- Ba1 Cu4 Pr3 (space group P3m1): r2SCAN+rVV10 V/N 27.4 Å³ per atom
- Si2 Te1 (space group Cmcm), calculated at 600 K: r2SCAN+rVV10 median velocity of phonons carrying heat along the worst-conducting direction 1.1 km/s, median relaxation time of heat-carrying phonons along the lowest-κ direction 20 ps
- B1 In1 Sb2 (space group P-4m2), +1.6% uniaxial deformation along [001], cell otherwise fixed: PBEsol DOS near EF (about ±0.2 eV) 0.152 states/eV per atom, average Fermi velocity 4.559 10⁵ m/s, unscreened plasma energy averaged over polarisation directions 1.702 eV, intraband plasma frequency ωp (E ∥ ab) 1.731 eV, intraband plasma energy for polarisation parallel to the c axis 1.641 eV, direction-averaged ρλ 84.94 10⁻¹⁶ Ω m²
- N6 Sc2 Y1 Zr3 (space group C2/m): r2SCAN λ_dip (reflectance) 490 nm, reflectivity at the bottom of the spectral dip 2 %
- GaN (0001)/Ba interface: r2SCAN interface energy 1.23 J m⁻²
- F2 Hg1 O2 Te1 (space group Cmcm): r2SCAN V/N 16.4 Å³ per atom
- Al4 O8 Sn1 (space group C2/m): HSE06 ΔHf -2.78 eV/atom
- β-Al0.25Ga1.75O3/β-Ga2O3 on β-Al0.75Ga1.25O3(001): a dielectric-dependent hybrid + SOC (remark: this method failed a lab check: barrier for holes) VBM of β-Al0.25Ga1.75O3 relative to β-Ga2O3 -0.00376 eV
- RbBiMnTe3 (space group P21/m): r2SCAN+rVV10 ΔHf -0.69 eV/atom
- ScCu6O8 (space group Fm-3m), neutral Cu interstitial, 60-atom cell: HISS DOS near EF (about ±0.4 eV) 0.324 states/eV per atom
- Cu6 Sb1 Sn1 (space group Fm-3m): PBEsol (remark: without LO-TO splitting) ω_max(Γ) 215 cm⁻¹
- a-B0.6Si0.4O1.03N0.44/4H-SiC interface: r2SCAN with hybrid band edges (remark: a learned potential made the glass) valence band offset (barrier for holes from 4H-SiC into B0.6Si0.4O1.03N0.44) 1.017 eV
- F6 Pt1 Sr1 (space group R-3m): r2SCAN distance to the convex hull 9 meV atom⁻¹, cohesive energy (E_coh) 4.22 eV/atom, density ρ 6.19 g cm⁻³, ΔEf with SOC -2.643 eV/atom
- Ca3LaNi8 (space group R3m), neutral Ni vacancy (site 2 of 4), 36-atom cell, from the pure elements: r2SCAN defect formation energy 1.44 eV
- C3H3BrN2O3 (space group P2_1/m), +0.5% (100) biaxial strain: r2SCAN+D3(BJ) electron effective mass 4.54 m₀
- H-terminated diamond (001)/Rh interface: r2SCAN with HSE06 band edges (remark: this method failed its lab check) electron barrier height 4.69 eV, hole barrier height 0.61 eV
- a-Hf–O (33.3 at.% Hf and 66.7 at.% O), Al replacing Hf, average over sites: HSE06 (remark: this method missed its lab check; a learned potential made the glass; only 3 of 6 sites gave a value) ε_vert(0→-1) − E_VBM 2.86 eV, unrelaxed charge transition level, energy below E_CBM, 0 → -1 in the 0 geometry 2.79 eV
- Cu2 F8 Ge1 (space group C2/m): r2SCAN+rVV10 splitting between the top valence band and the next same-spin band 0.01 eV
- Ba2 Ga1 In1 O5 (space group Imma): HSE06 calculated band gap Eg 2.91 eV
- NbPd2 (space group Immm), (010) surface, 9.8 Å film: HSE03 work function Φ 4.29 eV
- Bi1 In1 Se2 (space group R3m): r2SCAN+rVV10 (remark: without LO-TO splitting) ω_max(Γ) 155 cm⁻¹
- a-SiO2/largely crystalline HfO2 with a layer of MoO_x at an areal cation density of 10.9×10¹⁴/cm²: r2SCAN (remark: a learned potential made the glass; this method failed its lab check) ΔVth -0.455 V, added stack thickness Δt 6.773 Å, energy per cation with respect to the bulk crystalline oxide 0.074 eV
- Li3 Mg2 O6 U1 (space group C2/m): r2SCAN+U effective electron mass in the b direction 8.6 m₀, effective mass mn* for electrons 8° away from the a axis 10 m₀, electron effective mass at 8° from c* 27 m₀
- Bi1 Cu2 Se3 (space group C2/m): r2SCAN+rVV10 PDOS(EF) of bismuth 6s orbitals per eV per atom of Bi 0.062, PDOS(EF) of bismuth 6p orbitals per eV per atom of Bi 0.095, PDOS(EF) of copper 3d orbitals per eV per atom of Cu 0.64, PDOS(EF) of selenium 4p orbitals per eV per atom of Se 0.83
- Al1 Ca1 Cl5 F1 In1 (space group P1): r2SCAN ΔHf -2.17 eV/atom
- Au1 Rh2 Ta2 (space group P4/mbm): r2SCAN number of 5d electrons per tantalum atom in filled states 3.9, occupied Ta 5d band centre relative to EF -3.04 eV, number of 4d electrons per rhodium atom in filled states 8.2, occupied Rh 4d band centre relative to EF -3.59 eV, number of 5d electrons per gold atom in filled states 9.6, occupied Au 5d band centre relative to EF -4.79 eV
- Sr5Al2Sb6 (space group Pnma), self-trapped electron: r2SCAN+rVV10 EST 0.02 eV, level position below the CBM 0.27 eV, strain energy of the distorted lattice 0.25 eV
- MgCoGa4 (space group Pmma): r2SCAN reflectivity (450 nm) 60 %, reflectivity (550 nm) 61 %, reflectivity (633 nm) 60 %, reflectivity (650 nm) 60 %
- MgAu5Sb (space group P4/mmm): r2SCAN density of states at the Fermi level 0.38 per eV per atom
- La2GaGe (space group Fm-3m): r2SCAN ΔHf -0.67 eV/atom
- Ga2 Ge1 N4 Zn1 (space group I-42m), electrons: HSE06 + SOC highest power factor normalised by the relaxation time at 300 K 1.8 ×10¹⁰ W/(m K² s), highest power factor normalised by the relaxation time at 600 K 5.1 ×10¹⁰ W/(m K² s), highest power factor normalised by the relaxation time at 900 K 9.1 ×10¹⁰ W/(m K² s)
- Ag1 Rh2 Sr4 (space group Cm): r2SCAN V/N 31.9 Å³ per atom